First-principles data

monoclinic Nb2Rh2Pd in C2/m, #12 by r2SCAN => volume 15.6 Å³/atom